{"compound": "Ac2MnPdO6", "space_group": "Fm-3m", "method": "HSE", "unit cell volume (Z = 4) [Å³]": 509.6}
{"compound": "Ca2PbTiSi2O10", "space_group": "P-1", "method": "r²SCAN", "unit cell volume (16 atoms) [Å³]": 195.7}
{"compound": "GeO4Zr", "space_group": "I4_1md", "method": "MS1", "unit cell volume (24 atoms) [Å³]": 270.1, "volume per atom [Å³]": 11.26}
{"compound": "Se3W", "space_group": "P4/nmm", "method": "PET-MAD-S 1.6 (machine-learned potential)", "unit cell volume (8 atoms) [Å³]": 258.2, "volume per atom [Å³]": 32.27}
{"compound": "AsNa3S4", "space_group": "P-42_1c", "method": "r²SCAN", "unit cell volume [Å³]": 352.2, "number of formula units Z": 2, "volume per atom [Å³]": 22.01}
{"compound": "ZrPt8", "space_group": "I4/mmm", "method": "PET-OMat-S (machine-learned potential)", "unit cell volume [Å³]": 288.3, "number of atoms in the cell": 18}
{"compound": "O6PbSc2Sn", "space_group": "P4/mmm", "method": "GGA-PBEsol", "unit cell volume [Å³]": 130.4, "number of atoms in the cell": 10, "volume per atom [Å³]": 13.04}
{"compound": "CaCr4O8", "space_group": "R-3m", "method": "CHGNet 0.3.0 (machine-learned potential)", "unit cell volume (hexagonal axes) [Å³]": 504.6, "number of formula units Z": 3}
{"compound": "AsCoPd", "space_group": "F-43m", "method": "r²SCAN", "unit cell volume (Z = 4) [Å³]": 177.3}
{"compound": "AgAuCa4Pt2", "space_group": "R-3m", "method": "r²SCAN", "unit cell volume (hexagonal axes) [Å³]": 534.7, "number of atoms in the cell": 24, "volume per atom [Å³]": 22.28}
{"compound": "HfZr2S6", "space_group": "C2/m", "method": "HSE06+D3(BJ)", "unit cell volume [Å³]": 383.6, "number of atoms in the cell": 18}
{"compound": "FNSiSnZn6", "space_group": "F-43m", "method": "r2SCAN+SOC", "unit cell volume (40 atoms) [Å³]": 614.9}
{"compound": "AlGa2In3O12Zn3", "space_group": "Cm", "method": "GGA-PBEsol", "unit cell volume [Å³]": 485.0, "number of atoms in the cell": 42}
{"compound": "Cu", "space_group": "Fm-3m", "method": "DFT-LDA", "unit cell volume (4 atoms) [Å³]": 43.92}
{"compound": "Ni2O4Ti", "space_group": "Fd-3m", "method": "r²SCAN", "unit cell volume (56 atoms) [Å³]": 575.7}
{"compound": "Pt4Ti5W", "space_group": "P4/mmm", "method": "MACE-MPA-0 (machine-learned potential)", "unit cell volume (Z = 1) [Å³]": 159.2}
{"compound": "C6Ta7Tl2", "space_group": "P-3m1", "method": "r²SCAN", "unit cell volume [Å³]": 200.2, "number of atoms in the cell": 15, "volume per atom [Å³]": 13.35}
{"compound": "HfIn5Pt", "space_group": "P4/mmm", "method": "GGA-PBEsol", "unit cell volume (7 atoms) [Å³]": 152.0, "volume per atom [Å³]": 21.71}
{"compound": "AlSe", "space_group": "C2/m", "method": "DFT-LDA", "unit cell volume (8 atoms) [Å³]": 197.1}
{"compound": "LaMnO3", "space_group": "C2/c", "method": "r2SCAN+U", "unit cell volume [Å³]": 241.8, "number of formula units Z": 4}
{"compound": "Se5Sr3Zr", "space_group": "Pnma", "method": "r²SCAN", "unit cell volume (36 atoms) [Å³]": 1129, "volume per atom [Å³]": 31.37}
{"compound": "Au2RhZr", "space_group": "P4/mmm", "method": "BEEF-vdW", "unit cell volume [Å³]": 71.51, "number of formula units Z": 1, "volume per atom [Å³]": 17.88}
{"compound": "ScTe", "space_group": "P6_3/mmc", "method": "HSE", "unit cell volume (8 atoms) [Å³]": 199.8}
{"compound": "Al7La2Mg", "space_group": "P-4m2", "method": "r²SCAN", "unit cell volume (Z = 1) [Å³]": 218.3}